Calculated properties

TaNi$_2$ in I4/mmm
functional: r2SCAN
energy above hull: 4 meV/atom
cohesive energy: 6.07 eV/atom
states at Fermi level: 0.39 per eV per atom
unenhanced Sommerfeld coefficient: 2.76 mJ/(mol K²)
density: 12.8 g/cm³
formation energy with spin-orbit coupling: -0.325 eV/atom

IrZn$_{13}$ in C2/m
functional: r2SCAN
energy above hull: 0.0 meV/atom
cohesive energy: 2.00 eV/atom
states at Fermi level: 0.20 per eV per atom
unenhanced Sommerfeld coefficient: 6.6 mJ/(mol K²)
density: 8.63 g/cm³
formation energy with spin-orbit coupling: -0.120 eV/atom